{"formula": "triclinic TaV3O10", "sg": "P1", "xc": "r2SCAN", "volume of the unit cell (Z = 1) [Å³]": 150.4, "volume per atom [Å³]": 10.74}
{"formula": "orthorhombic ordered Mg0.25Zn0.75S0.5Se0.5", "sg": "Amm2", "xc": "LDA", "volume of the unit cell [Å³]": 332.4, "number of atoms in the cell": 16}